Computed values

| compound | space group | case | functional | result |
|---|---|---|---|---|
| Sr6Ni5O15 | R-3 | - | r2SCAN+U | volume 12.4 Å³ per atom |
| ZnGaAlTeSe3 | P1 | conduction-band electrons | r2SCAN + SOC | highest power factor over relaxation time (with a coefficient of at least 100 microvolt per K, 300 K) 6.6 ×10¹⁰ W/(m K² s); highest power factor over relaxation time (with a coefficient of at least 100 microvolt per K, 600 K) 23 ×10¹⁰ W/(m K² s) |